{"formula": "Nb₁₂Pd₃In", "sg": "Pmmm, No. 47", "xc": "r2SCAN", "mean atomic volume [Å^3/atom]": 17.6}
{"formula": "K₃La₂ThS₆", "sg": "C2/m, No. 12", "xc": "r²SCAN+rVV10", "maximum ρλ over the transport axes [×10⁻¹⁶ Ω m²]": 65.5}
{"formula": "Y₄Ni₃Ga", "sg": "Pmm2, No. 25", "xc": "r2SCAN", "optical dielectric constant (real part, 633 nm)": -4.9, "imaginary part of the dielectric function at 633 nm": 17}
{"formula": "amorphous Ge₂₀Se₇₁S₉", "xc": "r²SCAN+rVV10", "remark": "a learned potential made the glass; this method failed its lab check; its conductivities tend to be low", "k_AF (T = 100 K) [W m⁻¹ K⁻¹]": 0.121, "k_AF (T = 150 K) [W m⁻¹ K⁻¹]": 0.127, "k_AF (T = 200 K) [W m⁻¹ K⁻¹]": 0.130, "k_AF (T = 250 K) [W m⁻¹ K⁻¹]": 0.131, "k_AF (T = 400 K) [W m⁻¹ K⁻¹]": 0.133, "k_AF (T = 500 K) [W m⁻¹ K⁻¹]": 0.134}